Calculated properties

Within r²SCAN+rVV10, Mn1 Pt1 Sb6 in C2/m, No. 12 is found to have a magnitude of the Mn spin magnetic moment with spin-orbit coupling of 3.18 μB.
Within r²SCAN+rVV10, C19H16AuClN2 in Cc, No. 9 is found to have a zz component of the Cl electric-field-gradient tensor in its principal axis system of 14.5 ×10²¹ V/m², an EFG asymmetry parameter η at the Cl site of 0.03, a magnitude of the Cl quadrupole coupling constant of 28.6 MHz and a maximum chlorine nuclear quadrupole resonance (NQR) frequency of 14.3 MHz.
Within r²SCAN+SOC, free holes in cervantite (SbO2) is found to have a thermopower at 900 K for a doping level of 1e+18 cm⁻³ of 785 μV K⁻¹, a thermopower at 900 K for a doping level of 1e+19 cm⁻³ of 586 μV K⁻¹, a thermopower at 900 K for a doping level of 1e+20 cm⁻³ of 388 μV K⁻¹ and a thermopower at 900 K for a doping level of 1e+21 cm⁻³ of 193 μV K⁻¹.
Al2 Er3 Ni6 in Im-3m, No. 229 was studied in DFT-r2SCAN, where its partial DOS of Er 5d states at EF per eV and Er atom equals 0.58, its partial DOS of Ni 3d states at EF per eV and Ni atom equals 0.33 and its partial DOS of Al 3p states at EF per eV and Al atom equals 0.49.